DFT results

| compound | symmetry | functional | plasma frequency [eV] | rms Fermi velocity [×10⁵ m/s] | resistivity times mean free path [×10⁻¹⁶ Ω m²] | lowest plasma frequency [eV] | highest plasma frequency [eV] | resistivity times mean free path along best axis [×10⁻¹⁶ Ω m²] |
|---|---|---|---|---|---|---|---|---|
| rhombohedral YScTeSe | No. 160 | r2SCAN | 1.00 | 2.93 | 150 | 0.86 | 1.07 | 134 |
| orthorhombic La3Mg2Ga | No. 65 | r2SCAN | 2.46 | 2.66 | 23.3 | 1.96 | 2.73 | 18.7 |
| rhombohedral Ti3MoC4 | No. 166 | r2SCAN | 4.00 | 5.12 | 16.6 | 3.89 | 4.06 | 15.7 |
| triclinic Co2Ru2Ir5 | No. 2 | r2SCAN | 3.58 | 2.50 | 10.4 | 2.96 | 3.96 | 8.85 |
| orthorhombic LaIrCuGa5 | No. 44 | r2SCAN | 4.36 | 6.20 | 16.9 | 3.73 | 4.72 | 13.5 |
| hexagonal Y3RhAu2Zn3 | No. 189 | r2SCAN | 3.89 | 3.82 | 13.6 | 3.25 | 4.92 | 9.04 |
| tetragonal CaPd4In3 | No. 123 | r2SCAN | 6.55 | 8.93 | 10.5 | 6.27 | 6.68 | 10.2 |
| orthorhombic Sc3Mg2Ru | No. 65 | r2SCAN | 2.36 | 3.38 | 32.8 | 2.04 | 2.73 | 26.2 |
| hexagonal V2AsN | No. 194 | r2SCAN | 2.59 | 1.76 | 15.0 | 2.50 | 2.78 | 13.9 |
| tetragonal YMgRh4Ga2 | No. 123 | r2SCAN | 3.86 | 5.67 | 21.0 | 3.80 | 3.97 | 19.6 |
| orthorhombic YAl | No. 63 | r2SCAN | 3.23 | 4.00 | 19.7 | 2.71 | 3.65 | 15.3 |
| orthorhombic La2Ni2Rh | No. 71 | r2SCAN | 3.40 | 3.16 | 14.9 | 2.81 | 3.98 | 11.7 |